DFT results

Cr3AlO6 [No. 148]
functional: r²SCAN
total spin moment: 0.00 μB per formula unit

PbCoZrLi [No. 131]
functional: HSE12
remark: another spin order may be lower
total spin moment: 1.00 μB per formula unit

Ni12Fe5La2 [No. 166]
functional: r²SCAN
total spin moment: 20.16 μB per formula unit

Al3TiN4 [Pmn21]
functional: r2SCANh
total spin moment: 0.00 μB per formula unit

InSi3N5 [No. 44]
functional: r²SCAN
total spin moment: 0.00 μB per formula unit

AcTlTe2 [No. 194]
functional: r2SCAN+rVV10
total spin moment: 0.00 μB per formula unit

GaNi3Nb2 [No. 194]
functional: r²SCAN
total spin moment: 2.61 μB per formula unit

SnSr2 [No. 62]
functional: r²SCAN
total spin moment: 0.00 μB per formula unit

ReCr3Si4 [No. 146]
functional: GGA-PBEsol
remark: doubtful; another spin order may be lower
total spin moment: 0.88 μB per formula unit

ZrV3Se6Te2 [No. 6]
functional: LDA
remark: another spin order may be lower
total spin moment: 2.42 μB per formula unit

Mg2BiI [I-42d]
functional: r2SCAN+rVV10
total spin moment: 0.00 μB per formula unit

Au2Ag6Pt19Ni6Co2Hf [No. 164]
functional: r²SCAN
remark: the magnetic order is undecided
total spin moment: 0.00 μB per formula unit